With r²SCAN + spin-orbit coupling, we obtain for MnNiPdAl in I-4m2 a spin contribution to the magnetization of 1.02 T.